First-principles data

## Mn3Co4Ni5 (Pmm2)
PET-OMat-S (machine-learned potential) results
conventional cell volume (12 atoms): 134.2 Å³